At the DFT-LDA level, a (331̄)-oriented HfZr₂O surface in C2/c, monoclinic shows a surface energy σ of 2.18 J/m2.